First-principles data

Eu3BN3 (P4/mmm)
functional: r2SCAN
total magnetic moment per atom: 3.00 Bohr magnetons per atom

hafnium zirconium zinc nitride HfZrZnN (Cmcm)
functional: r2SCAN
formation enthalpy: -1.10 eV atom⁻¹